{"formula": "KDyS2", "sg": "R-3m", "case": "at 300 K", "xc": "r²SCAN+rVV10", "median velocity of phonons carrying heat along the worst-conducting direction [km s⁻¹]": 1.7, "median τ of heat-carrying phonons along the direction of lowest κ [ps]": 32}
{"formula": "kieserite-type MgSeO4·H2O", "sg": "C2/c", "case": "at 300 K", "xc": "r²SCAN", "median heat-carrier speed [km s⁻¹]": 2.7}
{"formula": "NdP₅", "sg": "P2₁/m, monoclinic", "case": "evaluated at temperature T = 600 K", "xc": "r²SCAN", "median group speed of heat-carrying modes in the direction of best heat conduction [km s⁻¹]": 2.1, "median τph (heat carriers, highest-κ direction) [ps]": 7.7}
{"formula": "SrGaAlSe₄", "sg": "P4/nbm, tetragonal", "case": "evaluated at temperature T = 300 K", "xc": "r²SCAN+rVV10", "median group speed of heat-carrying modes in the direction of best heat conduction [km s⁻¹]": 1.7, "median τph (heat carriers, highest-κ direction) [ps]": 12}
{"formula": "LiAg3Ru2O6", "sg": "C2/m", "case": "at 300 K", "xc": "r²SCAN", "median velocity of phonons carrying heat along the worst-conducting direction [km s⁻¹]": 1.5, "median τ of heat-carrying phonons along the direction of lowest κ [ps]": 11}
{"formula": "Tm(SeO₃)Cl", "sg": "Pnma, orthorhombic", "case": "evaluated at temperature T = 600 K", "xc": "r²SCAN", "median group speed of heat-carrying modes in the direction of best heat conduction [km s⁻¹]": 2.1, "median τph (heat carriers, highest-κ direction) [ps]": 2.5}
{"formula": "AuPS₂", "sg": "Pm, monoclinic", "case": "evaluated at temperature T = 300 K", "xc": "r²SCAN+rVV10", "median velocity of phonons carrying heat along the worst-conducting direction [km s⁻¹]": 1.1, "median τ of heat-carrying phonons along the direction of lowest κ [ps]": 83}
{"formula": "CaPdIrO₆", "sg": "P3̄1c, trigonal", "case": "evaluated at temperature T = 300 K", "xc": "r²SCAN", "median velocity of phonons carrying heat along the worst-conducting direction [km s⁻¹]": 1.5, "median τ of heat-carrying phonons along the direction of lowest κ [ps]": 16}